DFT results

Task: estimate the r2SCAN result for Ta<sub>5</sub>TiC<sub>6</sub> [C2/m, no. 12].
Answer: mean Bader charge (Ti) 1.76 e, mean Bader charge (Ta) 2.02 e and mean Bader charge (C) -1.98 e

Task: estimate the r2SCAN result for Al<sub>3</sub>Cu<sub>2</sub>PtZr<sub>3</sub> [P-62m, no. 189].
Answer: mean Bader charge (Zr) 1.50 e, mean Bader charge (Pt) -3.81 e, mean Bader charge (Cu) -2.23 e and mean Bader charge (Al) 1.26 e

Task: estimate the r2SCAN+rVV10 result for SnCa<sub>2</sub>Rb<sub>3</sub>Cl<sub>9</sub> [P-3m1, no. 164].
Answer: mean Bader charge (Rb) 0.91 e, mean Bader charge (Ca) 1.58 e, mean Bader charge (Sn) 1.37 e and mean Bader charge (Cl) -0.80 e

Task: estimate the r2SCAN result for RuTiSr<sub>2</sub>O<sub>6</sub> [P4/mmm, no. 123].
Answer: mean Bader charge (Sr) 1.64 e, mean Bader charge (Ti) 2.32 e, mean Bader charge (Ru) 1.88 e and mean Bader charge (O) -1.25 e

Q: What does r2SCAN+rVV10 give for Rb<sub>6</sub>Br<sub>5</sub>F [C2/m, no. 12]?
A: The mean Bader charge (Rb) is 0.84 e, the mean Bader charge (Br) is -0.83 e and the mean Bader charge (F) is -0.89 e.

Task: estimate the r2SCAN result for CuPd<sub>4</sub>Ba<sub>2</sub>Ge<sub>3</sub> [P-4m2, no. 115].
Answer: mean Bader charge (Ba) 1.27 e, mean Bader charge (Pd) -0.61 e, mean Bader charge (Cu) 0.02 e and mean Bader charge (Ge) -0.04 e

Task: estimate the r2SCAN result for Rh<sub>2</sub>GeAs [Pmc2<sub>1</sub>, no. 26].
Answer: mean Bader charge (Rh) -0.26 e, mean Bader charge (Ge) 0.46 e and mean Bader charge (As) 0.07 e

Q: What does r2SCAN give for PdNi<sub>2</sub>Ta [I4/mmm, no. 139]?
A: The mean Bader charge (Ta) is 1.42 e, the mean Bader charge (Ni) is -0.34 e and the mean Bader charge (Pd) is -0.75 e.

Q: What does r2SCAN give for Au<sub>3</sub>Mg<sub>2</sub>Ba [Cmcm, no. 63]?
A: The mean Bader charge (Ba) is 1.36 e, the mean Bader charge (Mg) is 1.54 e and the mean Bader charge (Au) is -1.48 e.

Q: What does r2SCAN+U give for La2Mn3Sb3O14 [C2/m]?
A: The mean Bader charge (La) is 2.18 e, the mean Bader charge (Mn) is 1.67 e, the mean Bader charge (Sb) is 3.09 e and the mean Bader charge (O) is -1.33 e.

Task: estimate the r2SCAN result for Zn<sub>3</sub>Ni<sub>5</sub> [Cmmm, no. 65].
Answer: mean Bader charge (Ni) -0.16 e and mean Bader charge (Zn) 0.26 e

Task: estimate the r2SCAN result for Ru<sub>2</sub>HfY [Fm-3m, no. 225].
Answer: mean Bader charge (Y) 1.53 e, mean Bader charge (Hf) 1.49 e and mean Bader charge (Ru) -1.51 e